{"formula": "VCo2Ni", "sg": "R-3m", "case": "(0001) surface", "xc": "r2SCAN", "remark": "on the VNi3 side of (0001), with the saddle 0.51 eV below the gas", "barrier to splitting gaseous H2S in r2SCAN [eV]": 0.00}